Ni₂Pt₆Ta in C2/m | EAM (force field) | lowest optical phonon frequency at Γ (imaginary shown as negative) 61.48 cm-1
AgScSeTe in R-3m, at 1 GPa | DFT-PBEsol | lowest optical phonon frequency at Γ (imaginary shown as negative) 57.46 cm-1
Sb3Ga2N4As in R3m, on the lattice of In3Ga2N4As | DFT-r2SCAN | lowest optical phonon frequency at Γ (imaginary shown as negative) -86.52 cm-1
ZnCdSSe in Cm, at 1.5 GPa | DFT-r2SCAN | lowest optical phonon frequency at Γ (imaginary shown as negative) 38.49 cm-1 | one-third of the trace of the high-frequency dielectric tensor 5.871 | directionally averaged long-wavelength refractive index 2.423
TlLiS in P3m1, +2.25% shear strain between [0001] and [1-100] | r2SCAN+D4 | lowest optical phonon frequency at Γ (imaginary shown as negative) 101.9 cm-1 | one-third of the trace of the high-frequency dielectric tensor 6.225 | directionally averaged long-wavelength refractive index 2.495
GeSi4C4Sn in I-4, -0.75% uniaxial strain along [001] | DFT-r2SCAN | lowest optical phonon frequency at Γ (imaginary shown as negative) 179.3 cm-1 | average lattice thermal conductivity at 300 K 79.00 W m-1 K-1 | 300 K lattice thermal conductivity (LTC) transverse to the c axis 79.61 W m-1 K-1 | c-axis κ_lat at 300 K 77.77 W m-1 K-1 | average κL at 300 K (isotopically pure) 88.78 W m-1 K-1
Ga₂Ge₂O₇ in C2/m | DFT-r2SCAN | lowest optical phonon frequency at Γ (imaginary shown as negative) -69.22 cm-1 | one-third of the trace of the high-frequency dielectric tensor 3.570 | directionally averaged long-wavelength refractive index 1.889
Nb₃VCN₃ in P3m1 | DFT-PBEsol | lowest optical phonon frequency at Γ (imaginary shown as negative) 131.7 cm-1 | ρab (phonon-limited, 300 K) 19.57 μΩ·cm | phonon-limited resistivity along the c axis at 300 K 59.61 μΩ·cm | e-ph coupling constant 0.256 | electron MFP at 300 K 6.986 nm
Pb₂SiGe₃ in Cm | PET-OMAD-S (machine-learned potential) (remark: metallic, and in good metals electrons carry most of the heat; the lattice part leaves out scattering by electrons, so may be too high) | lowest optical phonon frequency at Γ (imaginary shown as negative) 36.53 cm-1 | average lattice thermal conductivity at 300 K 6.362 W m-1 K-1 | average κL at 300 K (isotopically pure) 6.449 W m-1 K-1
BiSbS₃ in Pmn2₁ | SevenNet-0+D3(BJ) (machine-learned potential) | lowest optical phonon frequency at Γ (imaginary shown as negative) 20.20 cm-1
ZnN₆ in P2₁/c | PET-MAD-S 1.6+D3(BJ) (machine-learned potential) | lowest optical phonon frequency at Γ (imaginary shown as negative) 29.60 cm-1
Ti3N in P6322 | PET-OMat-S (machine-learned potential) | lowest optical phonon frequency at Γ (imaginary shown as negative) 145.1 cm-1
ZnPd₃Ca₂ in R-3m | DFT-HSE06 | lowest optical phonon frequency at Γ (imaginary shown as negative) 73.80 cm-1
Ta₃YO₉ in Pnma | DFT-r2SCAN | lowest optical phonon frequency at Γ (imaginary shown as negative) 40.77 cm-1 | one-third of the trace of the high-frequency dielectric tensor 5.075 | directionally averaged long-wavelength refractive index 2.253
Rb₂Mg₂PBi in P4mm | DFT-r2SCAN | lowest optical phonon frequency at Γ (imaginary shown as negative) 59.58 cm-1 | average lattice thermal conductivity at 300 K 2.251 W m-1 K-1 | 300 K lattice thermal conductivity (LTC) transverse to the c axis 2.948 W m-1 K-1 | c-axis κ_lat at 300 K 0.857 W m-1 K-1 | average κL at 300 K (isotopically pure) 2.273 W m-1 K-1
In₂CuAgTe₄ in I-4 | DFT-PBEsol | lowest optical phonon frequency at Γ (imaginary shown as negative) 39.47 cm-1 | average lattice thermal conductivity at 300 K 4.127 W m-1 K-1 | 300 K lattice thermal conductivity (LTC) transverse to the c axis 4.134 W m-1 K-1 | c-axis κ_lat at 300 K 4.113 W m-1 K-1 | average κL at 300 K (isotopically pure) 4.153 W m-1 K-1
B₂NAs in P-4m2, +0.8% uniaxial strain along [001] | DFT-r2SCAN | lowest optical phonon frequency at Γ (imaginary shown as negative) 326.6 cm-1
HgRh₂Nb in I4/mmm, +2% biaxial strain in the (001) plane | SevenNet-l3i5 (machine-learned potential) (remark: doubtful: it relaxed to a cell whose proportions differ from the given one's by over 8%) | lowest optical phonon frequency at Γ (imaginary shown as negative) -45.02 cm-1
YNiHgSi2 in I-4m2 | DFT-r2SCAN | lowest optical phonon frequency at Γ (imaginary shown as negative) 78.49 cm-1
kesterite-type SnZnCu₂S₄ | DFT (LDA) | lowest optical phonon frequency at Γ (imaginary shown as negative) 76.56 cm-1
Mn₄P₃ in C2/m | PET-OMat-S (machine-learned potential) | lowest optical phonon frequency at Γ (imaginary shown as negative) 97.07 cm-1
Zn₂HgTe₃ in P3m1, +3.6% shear strain between [1-100] and [11-20] | DFT-HSE06 | lowest optical phonon frequency at Γ (imaginary shown as negative) 27.45 cm-1
TiMgLi₂Se₄ in P2/m | PET-OMAD-S+D3(BJ) (machine-learned potential) | lowest optical phonon frequency at Γ (imaginary shown as negative) 64.59 cm-1
HfTiSb in I4/mmm, on the lattice of TiTaSb | DFT-PBEsol | lowest optical phonon frequency at Γ (imaginary shown as negative) 86.03 cm-1
MnRbS₂ in I-4m2 | PET-OMat-S (machine-learned potential) (remark: not the ground state) | lowest optical phonon frequency at Γ (imaginary shown as negative) 75.10 cm-1
Al₅N₂P₂As in R3m, -3% uniaxial strain along [1-100] | DFT-PBEsol | lowest optical phonon frequency at Γ (imaginary shown as negative) 46.53 cm-1
MnZr₃O in Pm-3m | BEEF-vdW | lowest optical phonon frequency at Γ (imaginary shown as negative) 131.1 cm-1
NiAs-type NbS, -3% biaxial strain in the (10-10) plane | HISS | lowest optical phonon frequency at Γ (imaginary shown as negative) 168.8 cm-1
Al₃ScN₄ in Amm2, +2% biaxial strain in the (010) plane | DFT-r2SCAN | lowest optical phonon frequency at Γ (imaginary shown as negative) 179.7 cm-1 | average lattice thermal conductivity at 300 K 72.60 W m-1 K-1 | average κL at 300 K (isotopically pure) 72.65 W m-1 K-1
WSe3 in Pm-3m | PET-OMAD-S (machine-learned potential) | lowest optical phonon frequency at Γ (imaginary shown as negative) -33.94 cm-1
Al₂RuW in Amm2 | DFT-PBEsol | lowest optical phonon frequency at Γ (imaginary shown as negative) -40.45 cm-1
In₂YS₃ in P-3m1, on the lattice of YSc2S3 | PET-OMat-S (machine-learned potential) | lowest optical phonon frequency at Γ (imaginary shown as negative) 100.3 cm-1